{"compound": "Cu as an interstitial at the interface of Si0.5Ge0.5 on Si(001)", "system": "1.69×10¹⁴ per cm²", "method": "HSE06", "remark": "another sort of site lies lower; the alloy is an ordered stand-in", "segregation energy (from the interior of Si) [eV]": -0.01, "segregation energy (from the interior of Si0.5Ge0.5) [eV]": -0.21, "partition energy (inside Si0.5Ge0.5 less inside Si) [eV]": 0.20}
{"compound": "(001)-oriented TiSi contact on (111)-oriented silicon, with gallium substituted for silicon at the interface", "system": "areal density 0.49 × 10¹⁴ cm⁻²", "method": "r2SCAN", "remark": "the contact is strongly strained; an idealized interface; this method failed its lab check", "segregation energy (from the interior of Si) [eV]": -0.80, "segregation energy (from the interior of TiSi) [eV]": -0.60}
{"compound": "H as an interstitial at the interface of Al(001) on Si(001)", "system": "0.42×10¹⁴ per cm²", "method": "r2SCAN", "remark": "the contact is strongly strained; an idealized interface; this method failed its lab check", "segregation energy (from the interior of Si) [eV]": -1.20, "segregation energy (from the interior of Al) [eV]": -0.53}
{"compound": "Na_i at the Ge/Si(110) heterointerface", "system": "areal density 1.59 × 10¹⁴ cm⁻²", "method": "HSE06", "segregation energy (from the interior of Si) [eV]": -0.35, "segregation energy (from the interior of Ge) [eV]": 0.02, "partition energy (inside Ge less inside Si) [eV]": -0.36}
{"compound": "Si0.5Ge0.5/Si(110) heterojunction with Te on an interfacial Ge or Si site", "system": "areal density 0.6 × 10¹⁴ cm⁻²", "method": "r2SCAN", "remark": "the alloy is an ordered stand-in", "segregation energy (from the interior of Si) [eV]": -0.05, "segregation energy (from the interior of Si0.5Ge0.5) [eV]": 0.02}
{"compound": "Ga_Ge or Ga_Si at the SiO2/Si0.75Ge0.25(001) interface", "system": "areal density 0.83 × 10¹⁴ cm⁻²", "method": "r2SCAN", "remark": "a nearly equal site gives another shift; an idealized interface; this method failed its lab check", "segregation energy (from the interior of Si0.75Ge0.25) [eV]": -0.04}
{"compound": "CoSi2(111)/Si(111) interface (type B) with interstitial O", "system": "areal density 0.65 × 10¹⁴ cm⁻²", "method": "r2SCAN", "remark": "the contact is strongly strained; an idealized interface; this method failed its lab check", "segregation energy (from the interior of Si) [eV]": 0.02, "segregation energy (from the interior of CoSi2) [eV]": -1.23}
{"compound": "Cu as an interstitial at the interface of In0.25Ga0.75As on GaAs(001)", "system": "1.56×10¹⁴ per cm²", "method": "r2SCAN", "segregation energy (from the interior of GaAs) [eV]": -0.13, "segregation energy (from the interior of In0.25Ga0.75As) [eV]": 0.11, "partition energy (inside In0.25Ga0.75As less inside GaAs) [eV]": -0.24}
{"compound": "F as an interstitial at the interface of SiO2 on Si(001), graded model", "system": "1.69×10¹⁴ per cm²", "method": "HSE06", "remark": "another sort of site lies lower; a nearly equal site gives another shift; an idealized interface; this method failed its lab check", "segregation energy (from the interior of Si) [eV]": -1.43, "potential step from the dopant (rise of SiO2's bands against Si's) [eV]": 0.13}
{"compound": "(010)-oriented NiSi contact on (001)-oriented silicon, with gallium substituted for silicon at the interface", "system": "areal density 0.84 × 10¹⁴ cm⁻²", "method": "r2SCAN", "remark": "an idealized interface; this method failed its lab check", "segregation energy (from the interior of Si) [eV]": -0.92, "segregation energy (from the interior of NiSi) [eV]": -0.22, "shift of the electron barrier (doped less clean) [eV]": 0.02}
{"compound": "Si0.75Ge0.25/Si(001) heterojunction with Te on an interfacial Ge or Si site", "system": "areal density 0.84 × 10¹⁴ cm⁻²", "method": "r2SCAN", "remark": "the alloy is an ordered stand-in", "segregation energy (from the interior of Si) [eV]": 0.00, "segregation energy (from the interior of Si0.75Ge0.25) [eV]": 0.10}
{"compound": "N-for-Ge/Si substitution at the NiSi0.5Ge0.5(010)/Si0.5Ge0.5(001) heterointerface", "system": "areal density 0.81 × 10¹⁴ cm⁻²", "method": "r2SCAN", "remark": "another sort of site lies lower; an idealized interface; this method failed its lab check", "segregation energy (from the interior of Si0.5Ge0.5) [eV]": -1.90, "segregation energy (from the interior of NiSi0.5Ge0.5) [eV]": -2.67, "shift of the electron barrier (doped less clean) [eV]": -0.02}